{"compound": "NaKH2O2", "space_group": "Pm, #6", "method": "PBE+D4", "theoretical direct band gap [eV]": 2.941}
{"compound": "ZrO2", "space_group": "P42/nmc, #137", "system": "+3% isotropic strain within the (001) plane", "method": "GW (G0W0@PBE)", "theoretical direct band gap [eV]": 4.952, "observed": "ZrO2 (tetragonal, P42/nmc): smallest direct gap 5.87 eV (film, nanostructure, 5 nm layers in Al2O3 nanolaminate, Al2O3 absorption subtracted, optical transmission and reflection)"}